According to r2SCAN meta-GGA, InCuPd2 (P4/mmm) (constrained to the Ag2CuIn lattice) has an electronic DOS in a window of about ±0.2 eV centered on the Fermi energy of 0.329 states/eV per atom. At the TM level, NiCoHfSi3 (R3m) (-0.5% (0001) biaxial strain) shows an electronic DOS in a window of about ±0.2 eV centered on the Fermi energy of 0.341 states/eV per atom, an E_strained − E_unstrained of 0.729 meV atom⁻¹ and a mean in-plane stress (negative in compression) of -1.366 GPa. According to r2SCAN meta-GGA, NbRuRhAl (I-4m2) (on the lattice of NbRuNiAl) has an electronic DOS in a window of about ±0.2 eV centered on the Fermi energy of 0.303 states/eV per atom and an average v_F of 6.285 10⁵ m/s. According to vdW-DF2, Al4Nb2Lu (I4/mmm) (+3% (001) biaxial strain) has an electronic DOS in a window of about ±0.2 eV centered on the Fermi energy of 0.567 states/eV per atom, an E_strained − E_unstrained of 22.86 meV atom⁻¹ and a mean in-plane stress (negative in compression) of 5.912 GPa. According to DFT (PBEsol), Nb2TaZr (Fm-3m) has an electronic DOS in a window of about ±0.2 eV centered on the Fermi energy of 1.646 states/eV per atom, an average v_F of 4.534 10⁵ m/s, a G_H of 30.86 GPa, an E_VRH of 87.04 GPa, an elastic stiffness c11 of 217.4 GPa and an elastic stiffness c12 of 133.2 GPa. According to MS1, PtPd6 (C2/m) has an electronic DOS in a window of about ±0.2 eV centered on the Fermi energy of 1.877 states/eV per atom. At the DFT (PBEsol) level, Hf2ZnN (P63/mmc) (at 1.5 GPa) shows an electronic DOS in a window of about ±0.2 eV centered on the Fermi energy of 0.404 states/eV per atom. At the HSEsol level, γ′-Co3Nb (uniaxial strain ε = +1.6% along [001]) shows an electronic DOS in a window of about ±0.2 eV centered on the Fermi energy of 0.388 states/eV per atom and an average v_F of 5.123 10⁵ m/s. At the r2SCAN meta-GGA level, SnNiRhLaSb (P4/nmm) (-3% (100) biaxial strain) shows an electronic DOS in a window of about ±0.2 eV centered on the Fermi energy of 0.607 states/eV per atom, an E_strained − E_unstrained of 25.93 meV atom⁻¹ and a mean in-plane stress (negative in compression) of -6.919 GPa. According to HSE06 hybrid DFT, Mg3Cd (Fm-3m) (on the lattice of Mg3Nd) has an electronic DOS in a window of about ±0.2 eV centered on the Fermi energy of 0.445 states/eV per atom and an average v_F of 13.92 10⁵ m/s. According to HSE06 hybrid DFT, CdGaZr4C2 (P-6m2) has an electronic DOS in a window of about ±0.2 eV centered on the Fermi energy of 0.313 states/eV per atom. According to rSCAN, In2Ge (Fm-3m) (remark: doubtful) has an electronic DOS in a window of about ±0.2 eV centered on the Fermi energy of 0.229 states/eV per atom and an average v_F of 8.914 10⁵ m/s. According to DFT (PBEsol), a film, in (0001) orientation, of SnAg3 (around 7 angstroms thick, outermost tin swapped out for lead) (remark: doubtful) has an electronic DOS in a window of about ±0.2 eV centered on the Fermi energy of 0.425 states/eV per atom. According to DFT (PBEsol), Ta7Ti (P4/mmm) (constrained to the TiMo7 lattice) has an electronic DOS in a window of about ±0.2 eV centered on the Fermi energy of 1.335 states/eV per atom. At the LAK level, GaRu3 (I4/mmm) shows an electronic DOS in a window of about ±0.2 eV centered on the Fermi energy of 1.067 states/eV per atom and an average v_F of 3.819 10⁵ m/s. According to DFT (PBEsol), a film, in (001) orientation, of Ni2Mo (≈11-Å-thick layer) has an electronic DOS in a window of about ±0.2 eV centered on the Fermi energy of 1.056 states/eV per atom. According to HSE06 hybrid DFT, NiPdFe2Mn2 (P2/m) has an electronic DOS in a window of about ±0.2 eV centered on the Fermi energy of 0.338 states/eV per atom, a spin polarization P close to the Fermi level of -37.51 % and a maximum local spin moment of 4.093 μ_B. At the vdW-DF-cx level, Sn2CuPdHf (I-4m2) shows an electronic DOS in a window of about ±0.2 eV centered on the Fermi energy of 0.391 states/eV per atom. At the SOGGA level, CoTa (Pm-3m) (-2% (001) biaxial strain) (remark: not the ground state) shows an electronic DOS in a window of about ±0.2 eV centered on the Fermi energy of 1.371 states/eV per atom, an average v_F of 3.091 10⁵ m/s, a spin polarization P close to the Fermi level of -10.69 %, a maximum local spin moment of 0.938 μ_B, a magnetocrystalline anisotropy energy (MAE, easy axis positive) of 0.488 meV atom⁻¹ and a MAE density (easy axis if positive) of 5.623 MJ/m³. According to DFT (PBEsol), WVTa2N4 (P3m1) has an electronic DOS in a window of about ±0.2 eV centered on the Fermi energy of 0.251 states/eV per atom. At the MS2 level, Ga2Ti6P (P-62m) shows an electronic DOS in a window of about ±0.2 eV centered on the Fermi energy of 0.779 states/eV per atom. According to r2SCAN meta-GGA, the (100) facet of PdV (Pnma) (slab thickness = 4.6 Å) has an electronic DOS in a window of about ±0.2 eV centered on the Fermi energy of 0.816 states/eV per atom. According to HISS, CaLa2Cu (P4mm) has an electronic DOS in a window of about ±0.2 eV centered on the Fermi energy of 0.926 states/eV per atom and an average v_F of 2.882 10⁵ m/s. According to r2SCAN meta-GGA, a (100) film of Ca2AgIn (about 10 Å thick ({110} on the underlying cubic axes), with La for the outermost Ca) (remark: doubtful) has an electronic DOS in a window of about ±0.2 eV centered on the Fermi energy of 0.697 states/eV per atom. At the SOGGA level, AgSr4As (P2/m) shows an electronic DOS in a window of about ±0.2 eV centered on the Fermi energy of 0.700 states/eV per atom. According to DFT (PBEsol), CuBeSe2 (I-42d) (+0.5% uniaxial strain along [110]) has an electronic DOS in a window of about ±0.2 eV centered on the Fermi energy of 0.662 states/eV per atom, an E_strained − E_unstrained of 0.064 meV atom⁻¹ and a uniaxial normal stress (compression negative) of 0.346 GPa. At the N12 level, Sr4ZnSi3 (Pmm2) shows an electronic DOS in a window of about ±0.2 eV centered on the Fermi energy of 0.474 states/eV per atom. According to HSEsol+SOC, Bi-IV (Cmce) (-2.25% biaxial strain in the (010) plane, other dimensions held) has an electronic DOS in a window of about ±0.2 eV centered on the Fermi energy of 0.451 states/eV per atom. At the r²SCAN+rVV10 level, Ge2RhSe2Te2 (C2/m) shows an electronic DOS in a window of about ±0.2 eV centered on the Fermi energy of 0.345 states/eV per atom. According to vdW-DF3-opt2, cubic AlPt3 (+0.8% (110) biaxial strain) has an electronic DOS in a window of about ±0.2 eV centered on the Fermi energy of 0.698 states/eV per atom, an average v_F of 3.849 10⁵ m/s, an E_strained − E_unstrained of 2.229 meV atom⁻¹ and a mean in-plane stress (negative in compression) of 3.129 GPa. According to DFT-LDA, B20 chromium monogermanide (+1.5% axial strain along [111] at fixed cross-section) has an electronic DOS in a window of about ±0.2 eV centered on the Fermi energy of 0.937 states/eV per atom, a spin polarization P close to the Fermi level of 37.99 % and a maximum local spin moment of 0.995 μ_B. According to DFT-LDA, Hg3Ni2Zr (P6/mmm) has an electronic DOS in a window of about ±0.2 eV centered on the Fermi energy of 0.788 states/eV per atom.